Simulation summary

a-SiO$_2$/largely crystalline HfO$_2$ with a layer of (Sn,Tm)O$_x$, Sn:Tm = 75:25
functional: r2SCAN meta-GGA
remark: a learned potential made the glass
threshold-voltage change (ΔV$_{TH}$): -0.070 V
increase in total thickness (Δd): 2.736 Å
energy per cation relative to the crystalline oxide: 0.660 eV